Calculated properties

NaVCl3 [C2/c] by r²SCAN+U → n(V 3d) per atom summed over filled states 3.6, occupied V 3d band centre relative to the VBM -0.83 eV, n(Cl 3p) per atom summed over filled states 5.6, occupied Cl 3p band centre relative to the VBM -3.60 eV
L21 Co₂FeGa by DFT (r2SCAN) → n(Co 3d) per atom summed over filled states 7.9, centre of gravity of the occupied Co 3d states with respect to the Fermi energy -2.03 eV, n(Fe 3d) per atom summed over filled states 6.6, centre of gravity of the occupied Fe 3d states with respect to the Fermi energy -3.15 eV, n(Ga 4s) per atom summed over filled states 1.3, centre of gravity of the occupied Ga 4s states with respect to the Fermi energy -7.74 eV